NaSn2(PO4)3 (space group R-3) by HSE06 hybrid DFT => computed lowest direct bandgap 6.00 eV, computed E_gap with SO coupling 5.93 eV
MoPtAl2 (space group P4/mmm), on the lattice of MoCuAl2 by DFT-LDA => DOS near E_F (about ±0.2 eV) 0.741 states/eV per atom, mean magnitude of the group velocity on the Fermi surface 3.063 10⁵ m/s
IrLaPO (space group P4/nmm) by r2SCAN meta-GGA => ħω_p 3.31 eV, rms band velocity at the Fermi level 5.32 ×10⁵ m/s, λ × ρ_0 24.1 ×10⁻¹⁶ Ω m², smallest intraband plasma frequency 0.66 eV, maximum Drude plasma frequency 4.02 eV, ρλ along the most favorable axis 16.4 ×10⁻¹⁶ Ω m²
In2Au6Cu (301) (space group P42/mnm) by r2SCAN meta-GGA => work function Φ 4.81 eV